Computed values

Compound, Symmetry, Theory, Effective density of states for holes at T = 300 K [cm⁻³], ΔE to next VB (same spin) [eV], Energy separation between the spin-up and spin-down valence-band maxima [eV]
NaCeSeS, R3m, r2SCAN+rVV10, 2.6e+21, 1.83, 1.79
BaSr2Y2Cu2PtO10, Cm, r2SCAN, 2.4e+20, 0.24, 0.04